First-principles data

Within hybrid DFT (HSE06), cubic perovskite F3PbRb is found to have a calculated band gap of 4.0 eV.
Pb2S2SeSn in I4/mmm was studied in PET-OMat-S (machine-learned potential), where its frequency of the lowest Γ-point optical mode (negative values denote imaginary frequencies) equals -38.10 1/cm.